DFT results

According to r²SCAN with HSE06 band edges, interstitial S in Zn4Se3S (P-43m) has a luminescence band width at 300 K for capture of an electron by the defect with charge +1 of 0.33 eV. According to r²SCAN with HSE06 band edges, a fluorine dopant on an oxygen site (F_O) in enstatite (MgSiO₃) (Wyckoff position 8c at (0.19, 0.57, 0.98)) has a free-to-bound emission linewidth at 300 K (hole capture in charge state -1) of 0.96 eV. According to r²SCAN with HSE06 band edges, Al on Zn's site in LiNbO3-type ZnTiO3 (R3c) (remark: further charges may be stable) has a free-to-bound emission linewidth at 300 K (hole capture in charge state 0) of 0.60 eV. According to r²SCAN with HSE06 band edges, the oxygen vacancy (V_O) in monoclinic LaBO₃ (Wyckoff 2e, x = 0.83, y = 0.25, z = 0.88) has a free-to-bound emission linewidth at 300 K (hole capture in charge state 0) of 0.84 eV. At the r²SCAN with HSE06 band edges level, a sulfur dopant on an oxygen site (S_O) in Li₂Mg₂P₃O₉N (P2₁3) (at (0.01, 0.89, 0.21) on the 12b Wyckoff position) (remark: further charges may be stable) shows a luminescence band width at 300 K for capture of an electron by the defect with charge +1 of 0.75 eV. At the r²SCAN with HSE06 band edges level, a nickel dopant on a tantalum site (Ni_Ta) in Ba₃CdTa₂O₉ (P-3m1) shows a luminescence band width at 300 K for capture of an electron by the defect with charge -1 of 0.64 eV. According to r²SCAN with HSE06 band edges, interstitial Li in β-Li3TaO4 (C2/c) has a free-to-bound emission linewidth at 300 K (hole capture in charge state 0) of 0.77 eV. At the HSE06 level, O vacancy in HfZrO4 (P21) (site 2a at 0.43 0.14 0.37) (remark: further charges may be stable) shows a free-to-bound emission linewidth at 300 K (hole capture in charge state +1) of 0.65 eV. According to r²SCAN+rVV10 with HSE06 band edges, Se on Cd's site in Cd4Te3Se (Pmm2) (site 1a at 0 0 0) (remark: further charges may be stable) has a luminescence band width at 300 K for capture of an electron by the defect with charge +1 of 0.39 eV. At the r²SCAN with HSE06 band edges level, O on F's site in BaZrF6 (Cmme) (site 8m at 0 0.07 0.16) (remark: further charges may be stable) shows a luminescence band width at 300 K for capture of an electron by the defect with charge 0 of 0.92 eV. According to r²SCAN with HSE06 band edges, Mn on Y's site in YAl3N4 (Cm) (remark: Its formation energy is below zero at every Fermi level, so either the crystal takes up this defect in bulk, or a competing phase that would limit it isn't listed) has a luminescence band width at 300 K for capture of an electron by the defect with charge +1 of 0.64 eV. According to r²SCAN with HSE06 band edges, the lithium vacancy (V_Li) in Li₂ScIO₆ (R3) (crystallographic site 3a located at 0, 0, 0.49) (remark: further charges may be stable) has a luminescence band width at 300 K for capture of an electron by the defect with charge 0 of 0.71 eV. At the r²SCAN+rVV10 with HSE06 band edges level, interstitial tellurium (Teᵢ) in ordered Mg₀.₅Cd₀.₅Te (Pmn2₁) (remark: further charges may be stable) shows a luminescence band width at 300 K for capture of an electron by the defect with charge +1 of 0.27 eV. According to r²SCAN+rVV10 with HSE06 band edges, an aluminum dopant on a titanium site (Al_Ti) in Ba₂TiS₄ (P2₁/m) has a luminescence band width at 300 K for capture of an electron by the defect with charge 0 of 0.48 eV. At the r²SCAN with HSE06 band edges level, a bromine dopant on a sulfur site (Br_S) in Sr₂P₂S₆ (P2₁/c) (Wyckoff 4e, x = 0.36, y = 0.5, z = 0.26) shows a luminescence band width at 300 K for capture of an electron by the defect with charge +1 of 0.61 eV. According to r²SCAN+rVV10 with HSE06 band edges, a zinc antisite on the tellurium site (Zn_Te) in ZnBeTe₂ (Pmn2₁) (crystallographic site 2a located at 0, 0.1, 0.38) has a luminescence band width at 300 K for capture of an electron by the defect with charge 0 of 0.29 eV. At the r²SCAN with HSE06 band edges level, interstitial oxygen (Oᵢ) in hexagonal Y₂O₂S (P-3m1) shows a luminescence band width at 300 K for capture of an electron by the defect with charge +1 of 0.54 eV. At the r²SCAN with HSE06 band edges level, a fluorine dopant on an oxygen site (F_O) in ZnZrNb₂O₈ (P2) (Wyckoff 2e, x = 0.28, y = 0.8, z = 0.81) shows a free-to-bound emission linewidth at 300 K (hole capture in charge state 0) of 0.66 eV. At the r²SCAN with HSE06 band edges level, a manganese dopant on a strontium site (Mn_Sr) in Sr₃B₂S₆ (C2/c) (crystallographic site 8f, atomic coordinates (0.16, 0.49, 0.59)) shows a free-to-bound emission linewidth at 300 K (hole capture in charge state -1) of 0.63 eV. According to r²SCAN with HSE06 band edges, a nitrogen dopant on an oxygen site (N_O) in paralstonite BaCa(CO₃)₂ (6g (0.19, 0.51, 0.64)) (remark: further charges may be stable) has a luminescence band width at 300 K for capture of an electron by the defect with charge 0 of 0.84 eV. According to r²SCAN with HSE06 band edges, the niobium vacancy (V_Nb) in double perovskite Sr₂DyNbO₆ has a free-to-bound emission linewidth at 300 K (hole capture in charge state -2) of 0.69 eV. At the r²SCAN with HSE06 band edges level, the nitrogen vacancy (V_N) in zinc-blende GaN shows a luminescence band width at 300 K for capture of an electron by the defect with charge +2 of 0.53 eV. At the r²SCAN with HSE06 band edges level, a nitrogen dopant on an oxygen site (N_O) in α-TeO₂ shows a luminescence band width at 300 K for capture of an electron by the defect with charge 0 of 0.58 eV. According to r²SCAN with HSE06 band edges, an aluminum dopant on a magnesium site (Al_Mg) in triclinic Mg₂V₂O₇ (Wyck. 2i, x/a = 0.01, y/b = 0.29, z/c = 0.08) (remark: further charges may be stable) has a free-to-bound emission linewidth at 300 K (hole capture in charge state 0) of 0.69 eV.